Within DFT (r2SCAN), potassium gadolinium double molybdate (KGdMo2O8) (P-1, triclinic) is found to have a highest mode slope of 1.4 cm-1/GPa, a highest mode Gruneisen parameter of 0.07, a least Gruneisen parameter of modes from 50 cm-1 of -0.01 and a bulk modulus of 51 GPa.
Within r²SCAN+rVV10, CdZn3Se4 (Amm2) is found to have a highest mode slope of 5.9 cm-1/GPa, a highest mode Gruneisen parameter of 1.70, a least Gruneisen parameter of modes from 50 cm-1 of -1.7 and a bulk modulus of 63 GPa.
S3 Sn1 Sr1 (Pnma, orthorhombic) was studied in DFT (r2SCAN), where its highest mode slope equals 4.7 cm-1/GPa, its highest mode Gruneisen parameter equals 0.76, its least Gruneisen parameter of modes from 50 cm-1 equals 0.34 and its bulk modulus equals 55 GPa.
tetragonal silicon(IV) sulfide (I-42d, tetragonal) was studied in DFT (r2SCAN), where its highest mode slope equals 7.5 cm-1/GPa, its highest mode Gruneisen parameter equals 0.39, its least Gruneisen parameter of modes from 50 cm-1 equals -0.08 and its bulk modulus equals 29 GPa.
Within DFT (r2SCAN), niobium gallium carbide MAX phase is found to have a highest mode slope of 3.5 cm-1/GPa, a highest mode Gruneisen parameter of 1.01, a least Gruneisen parameter of modes from 50 cm-1 of 0.85 and a bulk modulus of 186 GPa.
Within r²SCAN+rVV10, Cd1 Te2 Zn1 (P3m1, trigonal) is found to have a highest mode slope of 6.0 cm-1/GPa, a highest mode Gruneisen parameter of 1.57, a least Gruneisen parameter of modes from 50 cm-1 of 0.9 and a bulk modulus of 46 GPa.
Ba1 Fe2 O8 P2 (P1, triclinic) was studied in r²SCAN+U, where its highest mode slope equals 6.4 cm-1/GPa, its highest mode Gruneisen parameter equals 0.36, its least Gruneisen parameter of modes from 50 cm-1 equals 0.0 and its bulk modulus equals 66 GPa.
Sn1 V3 (Pm-3n, cubic) was studied in DFT (r2SCAN), where its highest mode slope equals 1.9 cm-1/GPa, its highest mode Gruneisen parameter equals 0.90, its least Gruneisen parameter of modes from 50 cm-1 equals 0.9 and its bulk modulus equals 117 GPa.
CsCl-type ZrOs was studied in DFT (r2SCAN), where its highest mode slope equals 2.0 cm-1/GPa, its highest mode Gruneisen parameter equals 2.39, its least Gruneisen parameter of modes from 50 cm-1 equals 2.39 and its bulk modulus equals 218 GPa.
Within DFT (r2SCAN), PdSe2 (Pa-3) is found to have a highest mode slope of 1.0 cm-1/GPa, a highest mode Gruneisen parameter of 0.38, a least Gruneisen parameter of modes from 50 cm-1 of -1.5 and a bulk modulus of 92 GPa.
Within DFT (r2SCAN), Li7SbO6 (R3) is found to have a highest mode slope of 8.8 cm-1/GPa, a highest mode Gruneisen parameter of 1.24, a least Gruneisen parameter of modes from 50 cm-1 of 0.81 and a bulk modulus of 98 GPa.
Within DFT (r2SCAN), C14 Laves phase HoRe2 is found to have a highest mode slope of 2.7 cm-1/GPa, a highest mode Gruneisen parameter of 2.66, a least Gruneisen parameter of modes from 50 cm-1 of 0.0 and a bulk modulus of 219 GPa.